Computed values

According to r2SCAN+U, sigma-Ni2P2O7 [P21/c] has a Ni root mean square displacement (1D RMSD) at 298 K of 0.074 angstrom, a P root mean square displacement (1D RMSD) at 298 K of 0.061 angstrom and an O root mean square displacement (1D RMSD) at 298 K of 0.089 angstrom.

According to r2SCAN+rVV10 shifted to the HSE06 gap, monoclinic BaF₈Sb₂ [C2/m] has a refractive index n (λ → ∞) of 1.68, a high-frequency relative permittivity of 2.84, a refractive index at a wavelength of 589 nm of 1.71, a Δn(λ → ∞) of 0.080, a double refraction for 589 nm light of 0.088 and a constringence of 42.

At the r2SCAN+rVV10 level, a film of rhombohedral Al₂O₃(0001) on cubic RuAl(111) (remark: this method missed its lab check) shows a static relative permittivity of the film normal to the interface of 11.3.

At the r2SCAN+rVV10 level, monoclinic C₁₈H₁₄Cl₂CoN₂ [P2/c] shows an average QTAIM charge of N of -1.34 e, an average QTAIM charge of H of 0.08 e, an average QTAIM charge of Co of 1.20 e, an average QTAIM charge of C of 0.09 e and an average QTAIM charge of Cl of -0.68 e.

At the DFT-r2SCAN level, orthorhombic Li₄N₃Ta [Ibca] shows an electric field gradient Vzz at Ta of 12.9 ×10²¹ V/m², an asymmetry parameter η of the Ta EFG tensor of 0.35, a Ta quadrupolar coupling magnitude of 992 MHz and a highest NQR transition frequency for Ta of 210 MHz.

At the TASK level, rhombohedral ordered AlAs₀.₂₅Sb₀.₇₅ [R3m] shows a computed direct gap Eg,dir of 1.609 eV.

At the DFT-r2SCAN level, orthorhombic Mg₂Sc₃Zr₃ [Immm] shows an electric field gradient Vzz at Mg of -0.49 ×10²¹ V/m², an asymmetry parameter η of the Mg EFG tensor of 0.05, a Mg quadrupolar coupling magnitude of 2.37 MHz and a highest NQR transition frequency for Mg of 0.710 MHz.

According to BEEF-vdW, the (1 1 0) surface of cubic GaIrRuV [F4̄3m] (d_slab = 6.4 Å) has a net magnetic moment μ of 0.00 Bohr magnetons per atom.

According to r2SCAN+rVV10, Na3TlPa2Se6 [C2/m] has a magnitude of the spin contribution to the protactinium magnetic moment in the presence of SOC of 0.85 μB.

At the DFT-HSE06 level, NaLuRuH6 [F-43m] shows a conduction-band effective mass of 0.66 m_0.

According to DFT-HSE06, hexagonal AsN₃Zr₄ [P6₃/mmc] has a computed Eg of 0.00 eV.

At the PET-OMat-S (machine-learned potential) level, tetragonal CuGeP₂ [I4̄2d] (remark: without LO-TO splitting) shows a maximum zone-center phonon frequency (no LO-TO splitting) of 344 cm⁻¹.